DFT results

r2SCAN+SOC predicts that NaHS4 in P-1 has a valence spin splitting of 0.00 meV, a valence spin splitting coefficient α of 0.00 eV Å, a conduction spin splitting of 0.00 meV and a conduction spin splitting coefficient α of 0.00 eV Å.
r2SCAN+SOC gives TlCu2ICl2 in P2_1/m a valence spin splitting of 0.00 meV, a valence spin splitting coefficient α of 0.00 eV Å, a conduction spin splitting of 0.00 meV and a conduction spin splitting coefficient α of 0.00 eV Å.
r2SCAN+SOC predicts that LaAsP in P2_1/c has a valence spin splitting of 0.00 meV, a valence spin splitting coefficient α of 0.00 eV Å, a conduction spin splitting of 0.00 meV and a conduction spin splitting coefficient α of 0.00 eV Å.
r2SCAN+SOC gives SrCa2SnS4 in P2/m a valence spin splitting of 0.00 meV, a valence spin splitting coefficient α of 0.00 eV Å, a conduction spin splitting of 0.00 meV and a conduction spin splitting coefficient α of 0.00 eV Å.
r2SCAN+SOC predicts that KZnSbS3 in P21/m has a valence spin splitting of 0.00 meV, a valence spin splitting coefficient α of 0.00 eV Å, a conduction spin splitting of 0.00 meV and a conduction spin splitting coefficient α of 0.00 eV Å.
r2SCAN+SOC gives CsC2N7O6 in P-1 a valence spin splitting of 0.00 meV, a valence spin splitting coefficient α of 0.00 eV Å, a conduction spin splitting of 0.00 meV and a conduction spin splitting coefficient α of 0.00 eV Å.
r2SCAN+SOC predicts that La(SH)2Br in P2_1/m has a valence spin splitting of 0.00 meV, a valence spin splitting coefficient α of 0.00 eV Å, a conduction spin splitting of 0.00 meV and a conduction spin splitting coefficient α of 0.00 eV Å.
r2SCAN+SOC gives C10H14 in P2_1/c a valence spin splitting of 0.00 meV, a valence spin splitting coefficient α of 0.00 eV Å, a conduction spin splitting of 0.00 meV and a conduction spin splitting coefficient α of 0.00 eV Å.